Q: What does r2SCAN give for the orthorhombic As6 Ca6 Cu5 Ni1(2 3 1) surface in Amm2?
A: The molecular CH4 adsorption energy (DFT, r2SCAN) is -0.18 eV.